Computed values

DFT-r2SCAN predicts that Mg7Ba2H18 in P-1 has a cell volume V (27 atoms) of 308.6 Å³.
r²SCAN+rVV10 predicts that IrRb2Cl6 in Fm-3m has a cell volume V of 931.7 Å³, a number of atoms in the cell of 36 and a volume per atom of 25.88 Å³.
DFT-PBE gives NiAl in C2/m a cell volume V (Z = 4) of 98.80 Å³.
DFT-r2SCAN predicts that W4Rb2O13 in P6 has a cell volume V of 844.7 Å³ and a number of formula units Z of 3.
r²SCAN+rVV10 gives Ca4Se3Cl2 in C2/m a cell volume V of 497.2 Å³ and a number of atoms in the cell of 18.
r²SCAN+rVV10 gives Bi3LaO4Br4 in Amm2 a cell volume V (Z = 2) of 505.0 Å³.
DFT-r2SCAN predicts that SnHgK2Te4 in I-4 has a cell volume V (16 atoms) of 644.6 Å³ and a volume per atom of 40.29 Å³.
DFT-PBEsol gives Al2NiCr in P4/mmm a cell volume V (4 atoms) of 49.94 Å³ and a volume per atom of 12.48 Å³.
OFR2 gives PdSrSb3 in I4mm a cell volume V of 267.0 Å³ and a number of formula units Z of 2.
vdW-DF3-opt2 predicts that NiSrGe3 in I4mm has a cell volume V of 189.4 Å³ and a number of atoms in the cell of 10.
r²SCAN+rVV10 predicts that Sr3Ge2N2 in P21/m has a cell volume V (14 atoms) of 308.6 Å³.
DFT (LDA) gives RuHfSr2O6 in P4/mbm a cell volume V of 244.6 Å³ and a number of atoms in the cell of 20.
DFT-r2SCAN predicts that Mg2Au3TaO6 in C2/m has a cell volume V (Z = 2) of 308.4 Å³.
r²SCAN+U predicts that Na5Fe3O8 in P1 has a cell volume V of 200.0 Å³ and a number of formula units Z of 1.
MACE-MPA-0 (machine-learned potential) gives MnCo in R-3m a cell volume V (hexagonal axes, Z = 3) of 64.36 Å³.
DFT (LDA) predicts that CrCdTlI6 in P312 has a cell volume V (9 atoms) of 321.1 Å³ and a volume per atom of 35.67 Å³.